First-principles data

orthorhombic MoPt₂Ge₂Si (space group Pmc2₁) was studied in r2SCAN meta-GGA, where its electrons per atom (filled shells, Mo 4d) equals 5.6, its band centre from the Fermi level (filled shells, Mo 4d) equals -2.87 eV, its electrons per atom (filled shells, Pt 5d) equals 8.9, its band centre from the Fermi level (filled shells, Pt 5d) equals -4.36 eV, its electrons per atom (filled shells, Ge 4s) equals 1.4 and its band centre from the Fermi level (filled shells, Ge 4s) equals -9.56 eV.